Within PET-OMat-S (machine-learned potential), Ti4IrAu (P4/mmm) is found to have a unit cell volume of 98.45 Å³, a number of formula units Z of 1 and a volume per atom of 16.41 Å³.
Zr₃Os₅Be (P6̄2m) was studied in r2SCAN meta-GGA, where its volume of the conventional unit cell equals 144.4 Å³ and its number of atoms in the cell equals 9.
NaPtAlO₄ (Imma) was studied in r2SCAN meta-GGA, where its volume of the unit cell equals 311.1 Å³ and its number of atoms in the cell equals 28.
Al₂Se₃ (Cm) was studied in HSE06+D3(BJ), where its volume of the unit cell (Z = 2) equals 218.5 Å³.
Ta₂TiVSe₈ (C2/m) was studied in DFT (PBEsol), where its unit cell volume (24 atoms) equals 493.9 Å³.
Ni2AlGe (P21) was studied in r2SCAN meta-GGA, where its volume of the unit cell equals 97.52 Å³ and its number of formula units Z equals 2.
Within DFT (PBEsol), Hf₂Pt₂ZnHg (C2/m) is found to have a cell volume of 210.9 Å³ and a number of atoms in the cell of 12.
TaNb₅N₆ (P6̄2m) was studied in SevenNet-0 (machine-learned potential), where its unit cell volume (Z = 1) equals 131.0 Å³ and its volume per atom equals 10.92 Å³.